BaMg2RuGa (space group P4/mmm) by r²SCAN → bulk modulus 55 GPa
MgRh6GeAs3 (space group P-6m2, hexagonal) by r²SCAN → bulk modulus 192 GPa
HfZnGe (space group I4/mmm, tetragonal) by r²SCAN → bulk modulus 123 GPa
Rh (elemental rhodium) by GGA-PBEsol (remark: doubtful) → bulk modulus 297 GPa [measured: bulk modulus 270.4 GPa (298 K, isothermal)]
CrTeSe (space group P3m1, trigonal) by r2SCAN+rVV10 → bulk modulus 39 GPa
inyoite (CaB3O3(OH)5·4H2O) by optB88-vdW (remark: it relaxed far from the starting structure) → bulk modulus 35 GPa
ScHfIrCo (space group F-43m, cubic) by MACE-MPA-0 (machine-learned potential) → bulk modulus 160 GPa
Ca4Ag3 (space group R-3m, rhombohedral) by r²SCAN → bulk modulus 31 GPa